Simulation summary

Task: estimate the GW (G0W0 from r2SCAN) result for orthorhombic zirconium molybdate.
Answer: calculated bandgap energy 5.4 eV

Task: estimate the r2SCAN+rVV10 result for Cl1 O2 Rb5 (I4/mcm, no. 140).
Answer: calculated bandgap energy 1.5 eV